DFT results

r2SCAN+rVV10 run on H4 I2 Mg1 S2 in Cmm2 finished: unit-cell volume (18 atoms) = 374.4 Å³
r2SCAN+rVV10 run on MgCdSb4 in F222 finished: unit-cell volume = 743.5 Å³, number of atoms in the cell = 24